At the r2SCAN+rVV10 level, Fm-3m MgO(100) on Fd-3m Ge(100) shows an interfacial dipole of -0.234 eV.